[DFT (r2SCAN)] cubic lanthanum cobalt phosphide LaCo₄P₁₂ in Im3̄, no. 204: EFG asymmetry (P) = 0.86
[DFT (r2SCAN)] tetragonal Mo₂RhPd intermetallic in P4/mmm, no. 123: EFG asymmetry (Pd) = 0.00, abs(CQ) for Pd = 11.9 MHz, highest-frequency Pd NQR line = 3.58 MHz